Crystal & Symmetry & Theory & Bader volume averaged over Ba sites [Å3] & Bader volume averaged over Sr sites [Å3] \\
\hline
Ba13Sr2 & P-1 & r2SCAN & 63.6 & 73.7 \\